Calculated properties

formula, space group, system, functional, remark, result
HfZrSiSe6, "P3m1, trigonal", -, PET-OMat-S (machine-learned potential), -, cell volume per atom 21.6 Å3/atom
layered hexagonal MgMoN2, -, -, DFT-r2SCAN, -, αV/3 at 1000 K 7.8 10⁻⁶/K; αV/3 at 1300 K 8.0 10⁻⁶/K
Gd3GaO6, "R-3, rhombohedral", "temperature: 300, mass of: Ga, mass: 114.8", "Boltzmann equation in r2SCAN, with Ga's mass set to 114.8", without scattering by spins, "directionally averaged κL at 300 K from the r2SCAN phonon BTE with one element's mass altered 6.01 W/(m K); r2SCAN Boltzmann-transport lattice thermal conductivity κl along the best-conducting direction at 300 K after mass substitution on one element 6.32 W/(m K); lowest directional κL at 300 K (r2SCAN, phonon BTE, mass of one element altered) 5.40 W/(m K); lattice thermal conductivity anisotropy κ_max/κ_min at 300 K with one element's mass changed (BTE, r2SCAN) 1.17; orientationally averaged lattice thermal conductivity κl at 300 K with monoisotopic elements and mass substitution on one species (Peierls–Boltzmann equation, r2SCAN) 6.04 W/(m K); a-axis lattice thermal conductivity κ_lat at 300 K with mass substitution on one element (r2SCAN, phonon BTE) 6.32 W/(m K)"
Ti5B2Te, "I4/mcm, tetragonal", -, DFT-r2SCAN, -, net magnetization 0.062 T; degree of spin polarisation at the Fermi energy -30 %